Q: What does GFN1-xTB (tight binding) give for MoWS2Se2 [P-6m2]?
A: The unit-cell volume is 109.2 Å³, the number of atoms in the cell is 6 and the volume per atom is 18.21 Å³.

Task: estimate the SOGGA11 result for PbIn5Fe6 [Immm].
Answer: unit-cell volume (Z = 2) 463.1 Å³

Q: What does PBEsol give for ordered In0.25Al0.75N [R3m]?
A: The unit-cell volume (hexagonal axes) is 279.8 Å³, the number of atoms in the cell is 24 and the volume per atom is 11.66 Å³.

Q: What does r2SCAN+rVV10 give for TcBr3 [Pmmn]?
A: The unit-cell volume is 435.2 Å³ and the number of atoms in the cell is 16.